Simulation summary

Calculations on the (110) Cu2NiSn surface [F-43m, cubic] with r2SCAN yield a r2SCAN-calculated energy of nondissociative adsorption of H2 of -0.20 eV.